Computed values

Crystal  Symmetry  Case  Method  Remark  Result
magnesium monosulfide  R3m  at a temperature of 300 K  r2SCAN meta-GGA  -  phonon frequency at 50% of cumulative κ_lat (grain size 100 nm) 120 cm⁻¹; phonon frequency at 90% of cumulative κ_lat (grain size 100 nm) 221 cm⁻¹
Al3Ga3Pd4  P2/c  superlattice with a 2 + 2 repeat  r2SCAN meta-GGA  -  volume per atom 16.0 A^3/atom
AlIn8 (100)  I4/mmm  10.1 Å slab  HSE06 hybrid DFT  doubtful: it includes the strain energy of another functional's geometry  surface energy σ 0.41 J/m^2
CoPtTi3  P2_1/m  -  r2SCAN meta-GGA  -  N(E_F) including spin-orbit coupling 0.67 per eV per atom; cohesive energy including spin-orbit coupling 5.27 eV per atom
Au2InSr5  I4/mcm  -  r2SCAN meta-GGA  -  K_0 29 GPa
BaIrLa2  R-3m  -  PET-OMat-S (machine-learned potential)  -  lowest zone-center optical phonon frequency (negative if imaginary) 24.08 cm⁻¹
iron disilicide  Cmce  v(Si)^{×}, 16g site at (0.13, 0.23, 0.45), under Si-rich conditions  r2SCAN meta-GGA  -  defect formation energy 3.13 eV
FeCo6Ge  P-6m2  (0001) surface, slab: large  RPBE  -  RPBE-calculated sulfur adsorption energy ΔE_S* -1.79 eV